| formula | space group | theory | n-type pinning energy below the conduction band minimum [eV] |
|---|---|---|---|
| Ba2LaAg5S6 | C2/m | r2SCAN with HSE06 band edges | 0.77 |
| Ag3S2SbSe2 | C2, monoclinic | r2SCAN+rVV10 with HSE06 band edges | 0.02 |